Simulation summary

r2SCAN+rVV10 run on Nd2BaS4 in Pnma, No. 62 finished: average Bader volume of Ba = 25.9 Å³, average Bader volume of Nd = 19.2 Å³, average Bader volume of S = 30.7 Å³
r2SCAN meta-GGA run on MgGa2O2 in P3m1 finished: D_calc = 5.25 g/cm^3, energy relative to competing phases = 136 meV/atom, cohesive energy per atom = 4.39 eV atom⁻¹, DOS(EF) = 0.09 per eV per atom
r2SCAN meta-GGA run on NbScGe in I4/mmm, No. 139 finished: ⟨μ_spin(Sc)⟩ including induced moments = 0.42 μB
DFT (PBEsol) run on MnMgTeO6 in P312, No. 149 (remark: not the ground state) finished: lowest zone-centre optic mode frequency (negative when imaginary) = 171.9 cm⁻¹
r2SCAN meta-GGA run on body-centered cubic Ta finished: average linear coefficient of thermal expansion (CTE) at 1000 K = 7.0 10⁻⁶/K, average linear coefficient of thermal expansion (CTE) at 1300 K = 7.2 10⁻⁶/K
r2SCAN meta-GGA run on Bi2Pt3Se2 in I213, No. 199 (remark: has imaginary modes) finished: most negative phonon frequency = -13 cm⁻¹, phonon cut-off frequency ν_max = 223 cm⁻¹
r2SCAN meta-GGA run on Ga4Pd4Sr3 in I-43m, No. 217 finished: unscreened Drude plasma frequency ħω_p = 2.78 eV, lowest bulk plasmon energy = 10.45 eV, localised surface plasmon Q factor (−ε1/ε2) for 633 nm light = 1.0, solar-weighted absorptance of an optically thick sample = 37 %, daylight transmittance of a 10 nm film = 48 %, average interband dielectric loss factor ε″ over the 800–2500 nm band = 51
r2SCAN meta-GGA run on CrNdB4 in Pbam, No. 55 finished: shear modulus G = 189 GPa, elastic modulus = 427 GPa
r2SCAN meta-GGA run on La2Pd2Ga in P4/mbm finished: n(La 5d) per atom summed over filled states = 2.1, occupied La 5d band center relative to the Fermi level = -2.35 eV, n(La 4f) per atom summed over filled states = 0.2, occupied La 4f band center relative to the Fermi level = -2.10 eV, n(Pd 4d) per atom summed over filled states = 9.2, occupied Pd 4d band center relative to the Fermi level = -3.43 eV
DFT (PBEsol) run on Rh4VTi3 in I4/mmm, No. 139 finished: elastic stiffness c13 = 179.0 GPa, elastic stiffness c33 = 311.0 GPa, elastic stiffness c44 = 72.13 GPa, max. atomic spin moment ms = 1.057 μB, isotropic Poisson ratio (VRH) = 0.355, aggregate compressional wave velocity VP = 5.853 km s⁻¹
r2SCAN+rVV10 run on InTeBr in P21/c, at 300 K finished: median free path of the heat carriers = 14 nm, median phonon group velocity (heat-carrying modes) = 1.2 km s⁻¹, τ_median of heat-conducting phonons = 9.7 ps
r2SCAN meta-GGA run on ZnIr2LaCa in Imm2, No. 44 finished: small-sphere absorption in water over the 400–700 nm range = 14 μm²/μm³, small-sphere absorption in water over the 700–1350 nm range = 5.0 μm²/μm³
r2SCAN meta-GGA run on HoHTe in P-6m2, No. 187 finished: average Bader volume of Ho = 15.6 Å³, average Bader volume of H = 8.2 Å³, average Bader volume of Te = 33.6 Å³
r2SCAN meta-GGA run on MnNbHf2 in P4/mmm, No. 123 finished: absolute value of the nuclear quadrupole coupling constant of niobium = 20.9 MHz, highest NQR transition frequency for Nb = 3.48 MHz, electric field gradient Vzz at Mn = -1.71 ×10²¹ V/m², electric field gradient asymmetry η at the manganese nucleus = 0.00, absolute value of the nuclear quadrupole coupling constant of manganese = 13.6 MHz, highest NQR transition frequency for Mn = 4.09 MHz
a dielectric-dependent hybrid + SOC run on KNbO3/LaGa0.5Lu0.5O3 on KTaO3(001) finished: calculated Eg(first layer) = 2.902 eV, calculated Eg(second layer) = 6.660 eV
r2SCAN meta-GGA run on Cr3GeN in P-4m2, No. 115 finished: absolute value of the nuclear quadrupole coupling constant of nitrogen = 0.250 MHz, highest NQR transition frequency for N = 0.188 MHz